tetragonal KBH4 (P42/nmc, #137) was studied in B3LYP, where its cell volume (Z = 2) equals 151.7 Å³ and its volume per atom equals 12.64 Å³.